r2SCAN+D3(BJ)-ATM predicts that BaTa2O6 (C2/m) has a unit-cell volume of 279.8 Å³ and a number of atoms in the cell of 18. PBEsol predicts that Ag₂F₅ (C2/c) has a unit-cell volume of 411.6 Å³, a number of formula units Z of 4 and a volume per atom of 14.70 Å³.